According to r²SCAN+D3(BJ), a sheet of ZrTeS4 in C2/m (5 layers) has a cleavage energy of 0.33 J m⁻².